crystal & symmetry & method & superconducting pairing gap [meV] & relative spread of the superconducting gap [%] & λ$_L$ [nm] & coherence length in the superconducting state [nm] & electronic heat capacity coefficient renormalised by electron-phonon coupling [mJ/(K² mol of formula units)] & density of states at the Fermi level for both spins [per eV per atom] \\
\hline
TiNb$_3$Ir$_4$ & P4/mmm & PBEsol + spin-orbit coupling & 0.96 & 82 & 48 & 55 & 29 & 0.78 \\